First-principles data

1. Al4CuMg [C2/m, No. 12], on the lattice of MgAgAl4: PBEsol calculated bandgap 0.00 eV